Sc₄IrPt₂Zn (R3̄m)
functional: r²SCAN
energy above the convex hull: 10 meV per atom
cohesive energy (E_coh): 5.56 eV/atom
total DOS at the Fermi energy: 0.50 per eV per atom
bare Sommerfeld coefficient: 9.44 mJ/(mol K²)
density: 9.79 g/cm3
formation energy per atom including spin-orbit coupling: -1.043 eV/atom

Ca2Au6Sn (P-3m1)
functional: r²SCAN
energy above the convex hull: 6 meV per atom
cohesive energy (E_coh): 3.68 eV/atom
total DOS at the Fermi energy: 0.30 per eV per atom
bare Sommerfeld coefficient: 6.48 mJ/(mol K²)
density: 11.78 g/cm3
formation energy per atom including spin-orbit coupling: -0.568 eV/atom

ScTi2Se4 (C2/m)
functional: r²SCAN
energy above the convex hull: 18 meV per atom
cohesive energy (E_coh): 4.91 eV/atom
total DOS at the Fermi energy: 0.31 per eV per atom
bare Sommerfeld coefficient: 5.11 mJ/(mol K²)
density: 5.05 g/cm3

Rh2PtGa (P4/mmm)
functional: r²SCAN
energy above the convex hull: 49 meV per atom
cohesive energy (E_coh): 5.21 eV/atom
total DOS at the Fermi energy: 0.69 per eV per atom
bare Sommerfeld coefficient: 6.52 mJ/(mol K²)
density: 13.78 g/cm3
formation energy per atom including spin-orbit coupling: -0.356 eV/atom

ScTiRu₂ (P4/mmm)
functional: r²SCAN
energy above the convex hull: 0.0 meV per atom
cohesive energy (E_coh): 6.05 eV/atom
total DOS at the Fermi energy: 0.43 per eV per atom
bare Sommerfeld coefficient: 4.08 mJ/(mol K²)
density: 8.00 g/cm3

FeIr8 (I4/mmm)
functional: r²SCAN
energy above the convex hull: 38 meV per atom
cohesive energy (E_coh): 6.88 eV/atom
total DOS at the Fermi energy: 0.87 per eV per atom
bare Sommerfeld coefficient: 18.45 mJ/(mol K²)
density: 20.98 g/cm3
formation energy per atom including spin-orbit coupling: -0.033 eV/atom

AgPbCdO₄ (Imma)
functional: r²SCAN
energy above the convex hull: 61 meV per atom
cohesive energy (E_coh): 3.37 eV/atom
total DOS at the Fermi energy: 0.06 per eV per atom
bare Sommerfeld coefficient: 1.05 mJ/(mol K²)
density: 7.90 g/cm3
formation energy per atom including spin-orbit coupling: -0.750 eV/atom

Hf3Ni4Ge2Si2 (Immm)
functional: r²SCAN
energy above the convex hull: 0.0 meV per atom
cohesive energy (E_coh): 5.79 eV/atom
total DOS at the Fermi energy: 0.22 per eV per atom
bare Sommerfeld coefficient: 5.8 mJ/(mol K²)
density: 10.31 g/cm3
formation energy per atom including spin-orbit coupling: -0.807 eV/atom

CoNi2Pt (Cm)
functional: r²SCAN
energy above the convex hull: 54 meV per atom
cohesive energy (E_coh): 4.98 eV/atom
total DOS at the Fermi energy: 0.99 per eV per atom
bare Sommerfeld coefficient: 9.32 mJ/(mol K²)
density: 12.84 g/cm3
formation energy per atom including spin-orbit coupling: -0.049 eV/atom

Ni₆GaSi (P4/mmm)
functional: r²SCAN
energy above the convex hull: 0.0 meV per atom
cohesive energy (E_coh): 4.79 eV/atom
total DOS at the Fermi energy: 0.63 per eV per atom
bare Sommerfeld coefficient: 12.00 mJ/(mol K²)
density: 8.70 g/cm3

Sc₄Co₂Ru (R3̄m)
functional: r²SCAN
energy above the convex hull: 169 meV per atom
cohesive energy (E_coh): 4.77 eV/atom
total DOS at the Fermi energy: 0.78 per eV per atom
bare Sommerfeld coefficient: 12.88 mJ/(mol K²)
density: 5.42 g/cm3

Sr2La4Sn3O2 (I4/mmm)
functional: r²SCAN
energy above the convex hull: 44 meV per atom
cohesive energy (E_coh): 4.84 eV/atom
total DOS at the Fermi energy: 0.20 per eV per atom
bare Sommerfeld coefficient: 5.3 mJ/(mol K²)
density: 5.62 g/cm3
formation energy per atom including spin-orbit coupling: -1.680 eV/atom

Rh₂MoAl (P4/mmm)
functional: r²SCAN
energy above the convex hull: 26 meV per atom
cohesive energy (E_coh): 5.68 eV/atom
total DOS at the Fermi energy: 0.28 per eV per atom
bare Sommerfeld coefficient: 2.68 mJ/(mol K²)
density: 9.86 g/cm3

NbIr₂Zn (I4/mmm)
functional: r²SCAN
energy above the convex hull: 0.0 meV per atom
cohesive energy (E_coh): 6.11 eV/atom
total DOS at the Fermi energy: 0.31 per eV per atom
bare Sommerfeld coefficient: 2.96 mJ/(mol K²)
density: 15.17 g/cm3
formation energy per atom including spin-orbit coupling: -0.557 eV/atom

W₂Al (P3̄m1)
functional: r²SCAN
energy above the convex hull: 74 meV per atom
cohesive energy (E_coh): 6.54 eV/atom
total DOS at the Fermi energy: 0.49 per eV per atom
bare Sommerfeld coefficient: 3.45 mJ/(mol K²)
density: 14.1 g/cm3
formation energy per atom including spin-orbit coupling: -0.015 eV/atom

CaMg₃Al₈ (P3m1)
functional: r²SCAN
energy above the convex hull: 7 meV per atom
cohesive energy (E_coh): 3.09 eV/atom
total DOS at the Fermi energy: 0.38 per eV per atom
bare Sommerfeld coefficient: 10.7 mJ/(mol K²)
density: 2.38 g/cm3

Sc₃Se₄ (Cmmm)
functional: r²SCAN
energy above the convex hull: 0.0 meV per atom
cohesive energy (E_coh): 5.13 eV/atom
total DOS at the Fermi energy: 0.29 per eV per atom
bare Sommerfeld coefficient: 4.83 mJ/(mol K²)
density: 4.70 g/cm3

Zr₅Sn₃Se (P6₃/mcm)
functional: r²SCAN
energy above the convex hull: 0.0 meV per atom
cohesive energy (E_coh): 5.41 eV/atom
total DOS at the Fermi energy: 0.36 per eV per atom
bare Sommerfeld coefficient: 7.65 mJ/(mol K²)
density: 7.60 g/cm3
formation energy per atom including spin-orbit coupling: -0.887 eV/atom

VRh₆Ir₂ (C2/m)
functional: r²SCAN
energy above the convex hull: 43 meV per atom
cohesive energy (E_coh): 5.91 eV/atom
total DOS at the Fermi energy: 0.94 per eV per atom
bare Sommerfeld coefficient: 19.89 mJ/(mol K²)
density: 14.13 g/cm3
formation energy per atom including spin-orbit coupling: -0.188 eV/atom

V₄Cr₃ (R3̄m)
functional: r²SCAN
energy above the convex hull: 56 meV per atom
cohesive energy (E_coh): 4.11 eV/atom
total DOS at the Fermi energy: 0.93 per eV per atom
bare Sommerfeld coefficient: 15.40 mJ/(mol K²)
density: 6.75 g/cm3

CrPd₅Pt₂ (Pbam)
functional: r²SCAN
energy above the convex hull: 19 meV per atom
cohesive energy (E_coh): 4.55 eV/atom
total DOS at the Fermi energy: 1.37 per eV per atom
bare Sommerfeld coefficient: 25.84 mJ/(mol K²)
density: 13.63 g/cm3
formation energy per atom including spin-orbit coupling: -0.137 eV/atom

La2NiHfS5 (Cmc21)
functional: r²SCAN
energy above the convex hull: 50 meV per atom
cohesive energy (E_coh): 5.72 eV/atom
total DOS at the Fermi energy: 0.06 per eV per atom
bare Sommerfeld coefficient: 1.35 mJ/(mol K²)
density: 6.04 g/cm3
formation energy per atom including spin-orbit coupling: -1.978 eV/atom

La4AgGa12 (Im-3m)
functional: r²SCAN
energy above the convex hull: 88 meV per atom
cohesive energy (E_coh): 3.66 eV/atom
total DOS at the Fermi energy: 0.35 per eV per atom
bare Sommerfeld coefficient: 13.9 mJ/(mol K²)
density: 6.94 g/cm3

Ir₂ZrAl (P4/mmm)
functional: r²SCAN
energy above the convex hull: 39 meV per atom
cohesive energy (E_coh): 6.86 eV/atom
total DOS at the Fermi energy: 0.39 per eV per atom
bare Sommerfeld coefficient: 3.72 mJ/(mol K²)
density: 13.45 g/cm3
formation energy per atom including spin-orbit coupling: -0.957 eV/atom